Computed values

tetragonal Nb2RhPt (space group I4/mmm), (101) surface, a half layer of Rh termination above Nb / DFT-r2SCAN / WF 3.99 eV
orthorhombic CaAu3Bi (space group Cmcm) / DFT-r2SCAN / Re(ε) at 633 nm -7.2 / imaginary dielectric function ε2(633 nm) 16
Ca2PtAlO6 (space group P21/c), at 300 K / DFT-r2SCAN / cubic anharmonicity of the forces at classical thermal amplitudes as a percentage of the harmonic term 15 / Γ_4ph as a percentage of Γ_total for heat-carrying phonons 6 / tunnelling contribution as a percentage of thermal conductivity 5
IrGe (space group Pnma) / PBEsol with spin–orbit coupling / phonon energy ħω below which 50% of the resistivity ρ(77 K) arises 6.6 meV
hexagonal ScAlCO (space group P63mc), zirconium substituting for scandium / r²SCAN with HSE06 band edges (remark: further charges may be stable) / charge-state transition level (+1/0) referenced to the VBM 1.81 eV / charge-state transition level (+1/0) under the CBM 0.36 eV
orthorhombic Co5Ga6 (space group Immm), (001) surface / DFT-r2SCAN / γ_surf 1.47 J/m^2
cubic FeSi (space group Pm-3m), (111) plane strained biaxially by -2% / PET-MAD-S 1.6 (machine-learned potential) / lowest zone-center optical phonon frequency (negative if imaginary) 327.6 cm⁻¹
cubic Ba (space group Im-3m) / r²SCANh / lattice constant a 5.107 Å [experiment: a = 5.025 Å (293 K)]
rhombohedral BaSr2V2O8 (space group R-3m) / DFT-HSE06 / calculated minimum vertical gap between the valence and conduction bands 5.47 eV / calculated energy gap including spin-orbit interaction 5.31 eV
orthorhombic AuSn4(001)/rhombohedral Al4C3(0001) Schottky contact / r²SCAN+rVV10 with HSE06 band edges (remark: this method failed a lab check: a barrier's change between two metals on one substrate) / electron Schottky barrier 0.58 eV / hole Schottky barrier 1.56 eV
C8H10CuNS (space group R3) / r²SCAN+rVV10 shifted to the HSE06 gap / RI (long-wavelength limit) 1.83 / high-frequency dielectric constant 3.36 / refractive index n (λ = 589 nm) 1.89 / birefringence in the long-wavelength limit 0.045 / birefringence at a wavelength of 589 nm 0.054 / Abbe number (νd) 20
tetragonal Li2SrGeS4 (space group I-42m), lithium-on-germanium antisite, growth conditions most conducive to defect formation / r²SCAN with HSE06 band edges / defect formation enthalpy with the Fermi energy at midgap 2.04 eV